First-principles data

DFT-r2SCAN run on intermetallic HfNbMnFe (#99) finished: unit-cell volume (Z = 1) = 59.44 Å³